First-principles data

When Y3Co2B2N3 (I4/mmm) is calculated with r2SCAN, the absorption cross section per unit volume of a small sphere in water from 400 to 700 nm is 17 μm²/μm³ and the absorption cross section per unit volume of a small sphere in water from 700 to 1350 nm is 7.1 μm²/μm³.

We ran r²SCAN+U on InMnTeO6 (Pc) and found that its density of states effective mass for electrons is 5.0 m_e, its electron effective density of states (Nc) at 300 K is 2.8e+20 cm⁻³, its separation between the lowest conduction band and the next one of the same spin is 0.83 eV, its hole mass is 2.5 m_e, its hole DOS effective mass is 4.3 m_e and its N_V (300 K) is 2.3e+20 cm⁻³.

When As substituting for Si at the Mo(110)/4H-SiC(0001) interface (impurity sheet density 0.61×10¹⁴ cm⁻²) is calculated with r2SCAN (remark: the reference site may not be converged; an idealized interface; this method failed its lab check on Si and Ge), the impurity segregation energy at the interface with respect to the 4H-SiC bulk is -1.94 eV.

When intermetallic Sc2CuAl3 (Pmm2) is calculated with r2SCAN, the bare Drude plasma energy is 4.27 eV, the lowest principal unscreened plasma frequency is 3.72 eV, the energy of the lowest plasmon mode is 14.48 eV, the plasmonic figure of merit −ε′/ε″ at 633 nm is 0.28, the absorptance averaged over the solar spectrum in the opaque limit is 43 % and the visible transmittance T_vis at a film thickness of 10 nm is 34 %.

We ran r2SCAN on LaAg2Sn2 (I4/mmm) and found that its density of states at the Fermi energy including spin-orbit interaction is 0.26 per eV per atom.

When intermetallic Ta3Nb2Pt (P4/mmm) is calculated with r2SCAN, the density of states at the Fermi energy including spin-orbit interaction is 0.78 per eV per atom and the atomisation energy per atom including spin-orbit effects is 6.98 eV atom⁻¹.

We ran r²SCAN+U on bismuth gallium chromium oxide (BiGa2CrO6) (C2/c) and found that its electron effective mass in a direction tilted 27 degrees from the c axis is 1.5 m_e, its electron effective mass along b is 3.9 m_e and its electron effective mass along a direction 3° from [101] is 4.7 m_e.

We ran SevenNet-l3i5 (machine-learned potential) on lanthanum lutetium aluminum oxide (La2LuAlO6) (R-3) and found that its G_H is 61.22 GPa, its Young's modulus (Voigt–Reuss–Hill average) is 162.8 GPa, its c11 is 271.1 GPa, its c12 is 125.8 GPa, its c13 is 97.82 GPa and its c33 is 250.8 GPa.

We ran r2SCAN on HfZrAu2Ga2 (P-6m2) and found that its elastic constant C11 is 249 GPa, its elastic constant C12 is 130 GPa, its elastic constant C13 is 89.8 GPa, its elastic constant C33 is 185 GPa and its elastic constant C44 is 80.1 GPa.

When cubic TiSrO3 (Pm-3m) is calculated with r2SCAN (remark: doubtful: two programs disagree under PBEsol), the reflectivity at 589 nm is 18.96 % and the absorption index k at 193 nm is 0.822.

We ran r²SCAN+U on strontium cobalt tantalum oxide (Sr4CoTaO8) (Cmmm) (temperature: 300 K) and found that its cubic anharmonic force as a percentage of the harmonic force at classical thermal displacements is 14, its percentage contribution of four-phonon processes to the scattering of heat-carrying phonons is 9 and its coherence contribution to lattice thermal conductivity in percent is 6.

When KP2Po (P21/m) is calculated with r²SCAN+rVV10, the volume is 29.3 Å³ per atom.

When zinc gallium fluoride (ZnGaF5) (Immm) (+3% axial strain in the [100] direction) is calculated with r2SCAN, the m_h* (harmonic average over directions) is 1.780 m_e and the σ (uniaxial, tension positive) is 5.841 GPa.

When Y4GeSi3 (Pmm2) is calculated with r2SCAN, the bulk modulus K is 91 GPa.

We ran r2SCAN on intermetallic Mg3Pd2Pt (P-3m1) (remark: elastically unstable) and found that its ρ_calc is 8.54 g cm⁻³.

When HgCu2GeTeSSe2 (P1) is calculated with PET-OMAD-S (machine-learned potential) (remark: without LO-TO splitting), the highest optical phonon frequency at Γ is 316 cm-1.